We ran r2SCAN meta-GGA on rhombohedral La2ZrFe9 (space group R-3m, No. 166) and found that its mean Bader atomic volume of lanthanum is 20.6 Å³, its mean Bader atomic volume of zirconium is 15.5 Å³ and its mean Bader atomic volume of iron is 14.9 Å³.
We ran r2SCAN meta-GGA on KAgTeF6 (space group P3) and found that its mean Bader atomic volume of potassium is 18.2 Å³, its mean Bader atomic volume of silver is 22.7 Å³, its mean Bader atomic volume of tellurium is 13.9 Å³ and its mean Bader atomic volume of fluorine is 14.2 Å³.
When tetragonal AgHg2InTe4 (space group I-42m, No. 121) is calculated with r2SCAN+rVV10, the mean Bader atomic volume of silver is 25.6 Å³, the mean Bader atomic volume of mercury is 29.8 Å³, the mean Bader atomic volume of indium is 25.0 Å³ and the mean Bader atomic volume of tellurium is 40.6 Å³.
We ran r2SCAN+U+rVV10 on monoclinic NaTlFe2Cl8 (space group C2/m, No. 12) and found that its mean Bader atomic volume of sodium is 9.2 Å³, its mean Bader atomic volume of thallium is 33.2 Å³, its mean Bader atomic volume of iron is 11.2 Å³ and its mean Bader atomic volume of chlorine is 33.0 Å³.
When hexagonal ZrTi6Bi6 (space group P6/mmm, No. 191) is calculated with r2SCAN meta-GGA, the mean Bader atomic volume of zirconium is 18.4 Å³, the mean Bader atomic volume of titanium is 13.2 Å³ and the mean Bader atomic volume of bismuth is 30.6 Å³.
When monoclinic C3H3N3O2 (space group P2_1/c, No. 14) is calculated with r2SCAN+rVV10, the mean Bader atomic volume of carbon is 8.4 Å³, the mean Bader atomic volume of hydrogen is 3.9 Å³, the mean Bader atomic volume of oxygen is 15.9 Å³ and the mean Bader atomic volume of nitrogen is 11.6 Å³.
We ran r2SCAN+rVV10 on rhombohedral Ca8As3PI4 (space group R-3m, No. 166) and found that its mean Bader atomic volume of calcium is 14.9 Å³, its mean Bader atomic volume of arsenic is 42.6 Å³, its mean Bader atomic volume of phosphorus is 40.7 Å³ and its mean Bader atomic volume of iodine is 48.5 Å³.
When C6H8O4 (space group P1) is calculated with r2SCAN+rVV10, the mean Bader atomic volume of carbon is 8.2 Å³, the mean Bader atomic volume of hydrogen is 4.9 Å³ and the mean Bader atomic volume of oxygen is 16.0 Å³.
When hexagonal CaCo3B2 (space group P6/mmm, No. 191) is calculated with r2SCAN meta-GGA, the mean Bader atomic volume of calcium is 11.4 Å³, the mean Bader atomic volume of cobalt is 11.8 Å³ and the mean Bader atomic volume of boron is 8.3 Å³.
When orthorhombic SrNi3 (space group Pmmn, No. 59) is calculated with r2SCAN meta-GGA, the mean Bader atomic volume of strontium is 20.3 Å³ and the mean Bader atomic volume of nickel is 17.5 Å³.
When MgPd3Zn3 (space group R-3m) is calculated with r2SCAN meta-GGA, the mean Bader atomic volume of magnesium is 5.9 Å³, the mean Bader atomic volume of palladium is 20.6 Å³ and the mean Bader atomic volume of zinc is 14.3 Å³.
We ran r2SCAN+rVV10 on monoclinic (N2H5)2(C6O4Cl2) (space group P2_1/c, No. 14) and found that its mean Bader atomic volume of carbon is 7.7 Å³, its mean Bader atomic volume of hydrogen is 2.5 Å³, its mean Bader atomic volume of oxygen is 15.5 Å³, its mean Bader atomic volume of nitrogen is 13.2 Å³ and its mean Bader atomic volume of chlorine is 25.6 Å³.
We ran r2SCAN meta-GGA on tetragonal La2Cu2O2TeSe (space group P4mm, No. 99) and found that its mean Bader atomic volume of lanthanum is 19.7 Å³, its mean Bader atomic volume of copper is 14.3 Å³, its mean Bader atomic volume of oxygen is 13.4 Å³, its mean Bader atomic volume of tellurium is 33.3 Å³ and its mean Bader atomic volume of selenium is 26.5 Å³.
When triclinic C11H10Cl2N2O4 (space group P-1, No. 2) is calculated with r2SCAN+rVV10, the mean Bader atomic volume of carbon is 8.6 Å³, the mean Bader atomic volume of hydrogen is 5.3 Å³, the mean Bader atomic volume of oxygen is 16.7 Å³, the mean Bader atomic volume of nitrogen is 12.7 Å³ and the mean Bader atomic volume of chlorine is 29.2 Å³.
When monoclinic C7H19IN2 (space group P2_1, No. 4) is calculated with r2SCAN+rVV10, the mean Bader atomic volume of carbon is 8.2 Å³, the mean Bader atomic volume of hydrogen is 6.2 Å³, the mean Bader atomic volume of nitrogen is 13.9 Å³ and the mean Bader atomic volume of iodine is 57.0 Å³.
When hexagonal CeZnTl (space group P6_3/mmc, No. 194) is calculated with r2SCAN meta-GGA, the mean Bader atomic volume of cerium is 23.6 Å³, the mean Bader atomic volume of zinc is 20.5 Å³ and the mean Bader atomic volume of thallium is 31.4 Å³.